First-principles data

- cubic Ti-Co-Cu compound Ti2CoCu (110) surface (space group No. 225), film thickness 8.4 Å: DFT (r2SCAN) surface energy σ 1.76 J/m²
- rhombohedral vanadium carbide V4C3 (space group No. 166): BEEF-vdW density of electronic states g(E) within roughly 0.2 eV on either side of the Fermi level 0.502 states/eV per atom